DFT results

r2SCAN meta-GGA gives orthorhombic CoHfMnPt in Pmmm (at the lattice parameters of VMnCoPt) (remark: doubtful) an orbital magnetic moment μL of the most magnetic species of 0.004 Bohr magnetons.